{"compound": "yttrium iridium platinum carbide Y2IrPtC", "space_group": "P4/mmm, No. 123", "method": "DFT (r2SCAN)", "E_hull [meV/atom]": 71, "E_coh [eV atom⁻¹]": 6.59, "DOS at EF [per eV per atom]": 0.37, "γ_band [mJ/(mol K²)]": 4.30, "ρ_calc [g/cc]": 10.21, "spin-orbit-corrected formation energy per atom [eV atom⁻¹]": -0.834}
{"compound": "La2MgPt2Al3 intermetallic", "space_group": "Cm, No. 8", "method": "DFT (r2SCAN)", "E_hull [meV/atom]": 26, "E_coh [eV atom⁻¹]": 4.89, "DOS at EF [per eV per atom]": 0.79, "γ_band [mJ/(mol K²)]": 14.88, "ρ_calc [g/cc]": 7.36, "spin-orbit-corrected formation energy per atom [eV atom⁻¹]": -0.924}